r2SCAN + spin-orbit coupling gives V2TiSb [P42/mmc] an orbital moments (spins along c, V) of -0.015 μB and an orbital moments (spins along a, V) of -0.016 μB.